Simulation summary

According to r2SCAN, CLa2NiZn (P4/mmm, No. 123) has a size of the Ni NMR quadrupolar coupling C_Q of 22.5 MHz, a frequency of the uppermost Ni NQR line of 11.3 MHz, a principal EFG component V_zz at the Zn site of -1.54 ×10²¹ V/m², an EFG asymmetry parameter η at the Zn site of 0.00, a size of the Zn NMR quadrupolar coupling C_Q of 4.54 MHz and a frequency of the uppermost Zn NQR line of 1.36 MHz.

According to r²SCAN+U, MnNbO4 (I-4m2, No. 119) has a size of the Nb NMR quadrupolar coupling C_Q of 33.4 MHz and a frequency of the uppermost Nb NQR line of 5.57 MHz.

At the r2SCAN level, CaTiIrO6 (P-31c) shows a size of the Ti NMR quadrupolar coupling C_Q of 7.65 MHz, a frequency of the uppermost Ti NQR line of 1.64 MHz, a principal EFG component V_zz at the O site of 6.61 ×10²¹ V/m², a size of the O NMR quadrupolar coupling C_Q of 4.09 MHz and a frequency of the uppermost O NQR line of 1.22 MHz.

At the r²SCAN+rVV10 level, Cs2I6LiSc (P-3m1, No. 164) shows a size of the Li NMR quadrupolar coupling C_Q of 0.015 MHz, a frequency of the uppermost Li NQR line of 0.007 MHz, a principal EFG component V_zz at the Sc site of -0.171 ×10²¹ V/m², an EFG asymmetry parameter η at the Sc site of 0.00, a size of the Sc NMR quadrupolar coupling C_Q of 0.911 MHz and a frequency of the uppermost Sc NQR line of 0.195 MHz.

At the r²SCAN+U level, CrKMo2O8 (P-3m1, No. 164) shows a size of the Cr NMR quadrupolar coupling C_Q of 1.18 MHz, a frequency of the uppermost Cr NQR line of 0.594 MHz, a principal EFG component V_zz at the Mo site of 1.41 ×10²¹ V/m², an EFG asymmetry parameter η at the Mo site of 0.03, a size of the Mo NMR quadrupolar coupling C_Q of 0.751 MHz and a frequency of the uppermost Mo NQR line of 0.225 MHz.

According to r2SCAN, Ac2Ag2In (Cmmm) has a size of the In NMR quadrupolar coupling C_Q of 210 MHz and a frequency of the uppermost In NQR line of 34.0 MHz.

At the r2SCAN level, Cu3RuZr4 (P4/mmm, No. 123) shows a size of the Ru NMR quadrupolar coupling C_Q of 29.3 MHz and a frequency of the uppermost Ru NQR line of 8.79 MHz.

At the r2SCAN level, AlHfRuSc (P4mm, No. 99) shows a size of the Hf NMR quadrupolar coupling C_Q of 434 MHz, a frequency of the uppermost Hf NQR line of 93.1 MHz, a principal EFG component V_zz at the Ru site of 0.76 ×10²¹ V/m², an EFG asymmetry parameter η at the Ru site of 0.00, a size of the Ru NMR quadrupolar coupling C_Q of 8.45 MHz and a frequency of the uppermost Ru NQR line of 2.54 MHz.

According to r²SCAN+rVV10, B2S2O9 (C2) has a size of the S NMR quadrupolar coupling C_Q of 9.54 MHz and a frequency of the uppermost S NQR line of 4.80 MHz.

According to r2SCAN, K2Zn(H2P2O7)2·2H2O (P-1, No. 2) has a size of the Zn NMR quadrupolar coupling C_Q of 1.92 MHz and a frequency of the uppermost Zn NQR line of 0.532 MHz.

At the r²SCAN+U+rVV10 level, CsGeI6V (C2, No. 5) shows a size of the Ge NMR quadrupolar coupling C_Q of 0.692 MHz, a frequency of the uppermost Ge NQR line of 0.111 MHz, a principal EFG component V_zz at the V site of 6.05 ×10²¹ V/m², an EFG asymmetry parameter η at the V site of 0.02, a size of the V NMR quadrupolar coupling C_Q of 7.60 MHz and a frequency of the uppermost V NQR line of 1.63 MHz.

At the r2SCAN level, Ba2Sr3Zn2 (Cmmm, No. 65) shows a size of the Zn NMR quadrupolar coupling C_Q of 2.14 MHz and a frequency of the uppermost Zn NQR line of 0.635 MHz.

According to r2SCAN, BaCaPd4Sn2 (P-6m2, No. 187) has a size of the Ca NMR quadrupolar coupling C_Q of 2.53 MHz, a frequency of the uppermost Ca NQR line of 0.542 MHz, a principal EFG component V_zz at the Sn site of 17.0 ×10²¹ V/m² and an EFG asymmetry parameter η at the Sn site of 0.00.

At the r2SCAN level, BaLaPd4Sn2 (P-6m2, No. 187) shows a size of the La NMR quadrupolar coupling C_Q of 47.6 MHz, a frequency of the uppermost La NQR line of 10.2 MHz, a principal EFG component V_zz at the Sn site of 11.4 ×10²¹ V/m² and an EFG asymmetry parameter η at the Sn site of 0.00.

According to r2SCAN, CaGa2IrNi (I-4m2, No. 119) has a size of the Ni NMR quadrupolar coupling C_Q of 1.29 MHz, a frequency of the uppermost Ni NQR line of 0.646 MHz, a principal EFG component V_zz at the Ga site of -4.91 ×10²¹ V/m², an EFG asymmetry parameter η at the Ga site of 0.48, a size of the Ga NMR quadrupolar coupling C_Q of 20.3 MHz and a frequency of the uppermost Ga NQR line of 10.5 MHz.

At the r²SCAN+rVV10 level, Br4GaOTa (C2, No. 5) shows a size of the Ta NMR quadrupolar coupling C_Q of 4941 MHz, a frequency of the uppermost Ta NQR line of 1059 MHz, a principal EFG component V_zz at the O site of -1.20 ×10²¹ V/m², an EFG asymmetry parameter η at the O site of 0.07, a size of the O NMR quadrupolar coupling C_Q of 0.745 MHz and a frequency of the uppermost O NQR line of 0.223 MHz.

According to r2SCAN, GdHg2Lu (P4/mmm, No. 123) has a size of the Lu NMR quadrupolar coupling C_Q of 273 MHz and a frequency of the uppermost Lu NQR line of 58.4 MHz.

According to r2SCAN, AuInMgTi (P4mm, No. 99) has a size of the Ti NMR quadrupolar coupling C_Q of 8.07 MHz, a frequency of the uppermost Ti NQR line of 1.73 MHz, a principal EFG component V_zz at the In site of -6.06 ×10²¹ V/m², an EFG asymmetry parameter η at the In site of 0.15, a size of the In NMR quadrupolar coupling C_Q of 113 MHz and a frequency of the uppermost In NQR line of 18.8 MHz.

At the r²SCAN+rVV10 level, C6H7ClINO4 (P-1, No. 2) shows a size of the I NMR quadrupolar coupling C_Q of 1831 MHz, a frequency of the uppermost I NQR line of 548 MHz, a principal EFG component V_zz at the Cl site of 1.34 ×10²¹ V/m², an EFG asymmetry parameter η at the Cl site of 0.74, a size of the Cl NMR quadrupolar coupling C_Q of 2.64 MHz and a frequency of the uppermost Cl NQR line of 1.44 MHz.

According to r²SCAN+rVV10, C16H18BrNO4 (P21) has a size of the Br NMR quadrupolar coupling C_Q of 537 MHz and a frequency of the uppermost Br NQR line of 269 MHz.

According to r²SCAN+rVV10, BaGaRbTe3 (Cmcm, No. 63) has a size of the Ba NMR quadrupolar coupling C_Q of 30.2 MHz, a frequency of the uppermost Ba NQR line of 16.1 MHz, a principal EFG component V_zz at the Ga site of -8.32 ×10²¹ V/m², an EFG asymmetry parameter η at the Ga site of 0.39, a size of the Ga NMR quadrupolar coupling C_Q of 34.4 MHz and a frequency of the uppermost Ga NQR line of 17.6 MHz.

At the r²SCAN+rVV10 level, C34H28Cl4Cu2N2O8 (P-1, No. 2) shows a size of the Cu NMR quadrupolar coupling C_Q of 94.1 MHz and a frequency of the uppermost Cu NQR line of 47.0 MHz.

According to r2SCAN, Ca4AuZn2 (I4/mmm) has a size of the Zn NMR quadrupolar coupling C_Q of 2.84 MHz and a frequency of the uppermost Zn NQR line of 0.761 MHz.

At the r2SCAN level, F5KTh (C2/c, No. 15) shows a size of the Th NMR quadrupolar coupling C_Q of 1908 MHz and a frequency of the uppermost Th NQR line of 515 MHz.